DFT results

With DFT-HSE06, we obtain for an oxygen vacancy (Vac_O) in Ca2V2O7 (calcium pyrovanadate) [C2/m, #12] (site 2c at 0 0 0.5) (remark: further charges may be stable) a transition level above valence band (+2/+1) of 3.65 eV, a transition level below conduction band (+2/+1) of 1.12 eV, a transition level above valence band (+1/0) of 4.24 eV and a transition level below conduction band (+1/0) of 0.53 eV.
With DFT-r2SCAN, we obtain for the Mg-In-Al compound Mg16InAl12 [I-43m, #217] a mean Bader charge (Mg) of 1.35 e, a mean Bader charge (In) of -0.31 e and a mean Bader charge (Al) of -1.77 e.
With DFT-r2SCAN, we obtain for Na2Ti3O7-type lithium trititanate (at 300 K) a median free path (heat carriers) of 24 nm, a median speed (heat carriers) of 3.8 km/s and a median lifetime (heat carriers) of 5.9 ps.
With DFT-HSE06, we obtain for RhAg2F8 (rhodium silver fluoride) [C2/m, #12] (remark: doubtful) a theoretical band gap of 0.54 eV.